1. ScGaO3 in #221: PBEsol cell volume (Z = 1) 52.42 Å³
2. Sn2Ge3Si3 in #8: PBEsol cell volume 779.0 Å³, number of atoms in the cell 32
3. Ti3Ga in #139: r²SCAN+D3(BJ)-ATM cell volume (8 atoms) 128.2 Å³
4. AlZrSiN in P63mc: MACE-MPA-0 (machine-learned potential) (remark: doubtful: it relaxed to a cell whose proportions differ from the given one's by over 8%) cell volume 111.7 Å³, number of atoms in the cell 8, volume per atom 13.96 Å³